Simulation summary

At the RPA@r2SCAN level, tetragonal ZrIr₂Si₂ [I4/mmm] (remark: doubtful: it includes the strain energy of another functional's geometry) shows an enthalpy of formation of -0.90 eV per atom.
According to PET-OMat-S (machine-learned potential), monoclinic BaSr₂CaSe₃S [Pm] has a compression modulus of 42 GPa.
At the r2SCAN, from the optical spectrum level, trigonal Cu₅Te₄ [P3m1] (wavelength: 633, thickness: 10) shows a plasma frequency ωp of the free electrons of 2.91 eV.
At the r2SCAN level, monoclinic Na₂Ti₆O₁₃ [C2/m] (at 300 K) shows a phonon thermal conductivity in the a direction inside one 100 nm grain of 1.2 W/m·K, an intragrain lattice thermal conductivity along b for a grain size of 100 nm of 2.5 W/m·K and an intragrain lattice thermal conductivity along c for a grain size of 100 nm of 2.1 W/m·K.
At the r2SCAN level, orthorhombic Sr₂MgZn₃ [Imm2] shows a C44 of 16.7 GPa, a C55 of 14.4 GPa and a C66 of 18.5 GPa.
At the MACE-MPA-0 (machine-learned potential) level, MgTlO6I [P312] (at 12 GPa) shows a lowest zone-center optical phonon frequency (negative if imaginary) of 88.54 cm-1.
At the r2SCAN+U level, Ba3CeU2O9 [P3m1] shows a μ_0M_s of 0.086 T.
According to r2SCAN shifted to the HSE06 gap, monoclinic FrCr₃S₅ [C2/m] has a calculated onset energy in excess of the band gap Eg of 0.19 eV, an optical absorption edge at 10 μm⁻¹ (direct transitions only) of 2.40 eV, an α_dir(589 nm) of 0.19 per μm and a photovoltaic efficiency limit of a 0.5 μm film from direct optical transitions of 17.5 %.
According to r2SCAN, MgSnO3 [P4mm] has a mass density of 4.644 g/cm3, a mean nearest-neighbor separation of 2.002 Å, an a of 3.726 Å, a c of 4.919 Å and an average Sn-site bond length (5 nearest neighbors) of 2.012 Å.
At the r2SCAN level, tetragonal SrAcScO₄ [I4mm] shows an electron effective mass of 0.58 m0.
At the r2SCAN level, Ag3HfF8 [Pm-3m] shows an Ag spin moment magnitude (with SOC) of 0.23 Bohr magnetons and a total spin magnetic moment with spin-orbit coupling of 0.91 μB per formula unit.
At the r2SCAN level, cubic LaMgRh₄ [F4̄3m] shows an average partial charge on lanthanum by Bader partitioning of 1.42 e, an average partial charge on magnesium by Bader partitioning of 1.58 e and an average partial charge on rhodium by Bader partitioning of -0.75 e.
According to r2SCAN, orthorhombic Rh₄InAs₃ [Imm2] has a mean atomic volume of 16.4 A^3/atom.
At the HSE06 with spin–orbit coupling level, InAs₀.₂₅P₀.₇₅/In₀.₅₆₂₅Ga₀.₄₃₇₅Sb, (110) orientation, at the in-plane lattice constant of Al₀.₂₅Ga₀.₇₅Sb shows a CBO (In₀.₅₆₂₅Ga₀.₄₃₇₅Sb relative to InAs₀.₂₅P₀.₇₅) of 0.676 eV and a calculated band gap of InAs₀.₂₅P₀.₇₅ of 0.598 eV.
According to r2SCAN, trigonal MnCoAs₂ [P3̄m1] has an absorption cross section per particle volume (C_abs/V) for a small sphere immersed in water, 400 to 700 nm of 18 μm²/μm³ and an absorption cross section per particle volume (C_abs/V) for a small sphere immersed in water, 700 to 1350 nm of 6.0 μm²/μm³.
According to r2SCAN, hexagonal CoIr [P6̄m2] has a shear modulus of elasticity of 147 GPa, a modulus of elasticity in tension of 376 GPa, a Poisson coefficient of 0.28, a mass density of 16.2 g/cm3, a bulk modulus of elasticity of 287 GPa and an A^U of 0.18.